Simulation summary

Calculations on triclinic Hg₇Cd₈WSe₈S₈ (space group P1) with r2SCAN+rVV10 yield a unit cell volume (32 atoms) of 861.4 Å³. Calculations on monoclinic La₂ScGaO₆ (space group P2₁/c) with r²SCAN yield a cell volume V (20 atoms) of 251.2 Å³ and a volume per atom of 12.56 Å³. With HSE, we obtain for MgAlInSe4 (space group Imma) a unit-cell volume of 671.0 Å³ and a number of formula units Z of 4. Calculations on trigonal YAl₅N₆ (space group P3m1) with GGA-PBEsol yield a unit cell volume of 138.3 Å³ and a number of formula units Z of 1. With HSE, we obtain for Mg3Ta2NbPt6 (space group Cmmm) a unit cell volume (24 atoms) of 377.8 Å³. Calculations on B2 RhAl with GGA-PBE yield a unit cell volume (Z = 1) of 27.06 Å³. With optB88-vdW+U, we obtain for Cd2Zn2SeSTe2 (space group P3m1) a volume of the unit cell (8 atoms) of 226.0 Å³. Calculations on rhombohedral TaTiC (space group R3m) with GGA-PBEsol yield a cell volume V (hexagonal axes, Z = 3) of 119.4 Å³ and a volume per atom of 13.26 Å³.